Simulation summary

Crystal, Symmetry, Method, Result
RuIr₂O₇, Immm, r2SCAN+rVV10, cell volume V 458.0 Å³; number of formula units Z 4
Cu₂InSi, P2₁/m, DFT (PBEsol), unit cell volume (Z = 2) 122.5 Å³
Ga₃AlAs₄, Pmm2, SevenNet-l3i5 (machine-learned potential), volume of the unit cell 190.5 Å³; number of formula units Z 1
beta-Zr, Im-3m, PET-OMat-S (machine-learned potential), volume of the conventional unit cell 45.58 Å³; number of atoms in the cell 2
Mg₂NiGaO₆, R3, DFT (PBEsol), "cell volume (hexagonal axes, 30 atoms) 286.9 Å³; volume per atom 9.564 Å³"
ScHf3Zr3N8, R-3m, r2SCAN meta-GGA, "unit cell volume (hexagonal axes, Z = 3) 551.2 Å³"
LiPF₆, R3, r2SCAN meta-GGA, "cell volume V (hexagonal axes, Z = 6) 498.2 Å³"
Ga₂AlN₃, Cmc2₁, r2SCAN meta-GGA, unit cell volume (24 atoms) 265.0 Å³